Calculated properties

* Pd3Cu3Au2 [Cmmm]: WC unit cell volume 226.4 Å³, number of atoms in the cell 16
* CuAuPb2S2F2 [P-4m2]: GGA-PBEsol conventional cell volume (Z = 1) 139.5 Å³, volume per atom 17.44 Å³
* HgCs2Se [Fm-3m]: PET-OMAD-S+D3(BJ) (machine-learned potential) cell volume (16 atoms) 555.8 Å³, volume per atom 34.74 Å³
* BeAl6O10 [P21/c]: rev-vdW-DF2 cell volume 1200 Å³, number of formula units Z 8
* AlNi2NaO6 [P-31m]: r2SCAN+rVV10 cell volume V (10 atoms) 113.2 Å³
* Ga2Li2GeS6 [Fdd2]: r²SCAN unit cell volume 1920 Å³, number of atoms in the cell 88
* Ba3GeO [Imma]: HSE cell volume V (20 atoms) 620.2 Å³
* InK2RbCl4 [P2/m]: PET-OMat-S (machine-learned potential) volume of the unit cell 272.7 Å³, number of atoms in the cell 8, volume per atom 34.09 Å³
* Hg4ScH3 [P3m1]: r2SCAN+rVV10 unit cell volume (Z = 1) 138.6 Å³
* BiAgCd [P6_3mc]: mBEEF unit cell volume 152.5 Å³, number of atoms in the cell 6
* SnCs3F5 [Cmc2_1]: r2SCAN+rVV10 conventional cell volume (36 atoms) 859.7 Å³, volume per atom 23.88 Å³
* CaSnBi [Cmcm]: r2SCAN+rVV10 volume of the unit cell 344.6 Å³, number of formula units Z 4
* CsSc8Ge2S8 [P2/m]: r²SCAN unit cell volume 432.8 Å³, number of formula units Z 1, volume per atom 22.78 Å³
* rubidium uranate [I4/mmm]: r²SCAN unit cell volume 265.4 Å³, number of atoms in the cell 14
* 2H-AuAlO2 [P63/mmc]: GGA-PBEsol unit cell volume (8 atoms) 88.54 Å³, volume per atom 11.07 Å³
* LiNaRb2Se2 [P-4m2]: WC conventional cell volume 171.4 Å³, number of formula units Z 1, volume per atom 28.56 Å³
* Sn2Ag3Zr3 [P4mm]: PET-OMat-S (machine-learned potential) cell volume V (Z = 1) 166.3 Å³, volume per atom 20.78 Å³
* InAg4Au [C2/m]: PET-OMat-S (machine-learned potential) conventional cell volume 222.9 Å³, number of formula units Z 2
* Rh3Cu3Ag [Cmcm]: r²SCAN cell volume (Z = 4) 374.4 Å³, volume per atom 13.37 Å³
* HfZrV4Mo2C6 [Pm]: HSE conventional cell volume 154.6 Å³, number of formula units Z 1
* ordered Si0.5Sn0.5 [Imm2]: PET-OMAD-S (machine-learned potential) unit-cell volume 226.4 Å³, number of atoms in the cell 8
* Al3InP4 [Cm]: SevenNet-l3i5 (machine-learned potential) unit cell volume 355.0 Å³, number of formula units Z 2
* LiYCu2P2 [P-3m1]: r²SCAN unit cell volume 89.64 Å³, number of atoms in the cell 6, volume per atom 14.94 Å³
* In2Ru3Ta [P4/mmm]: r²SCAN cell volume V (6 atoms) 97.02 Å³, volume per atom 16.17 Å³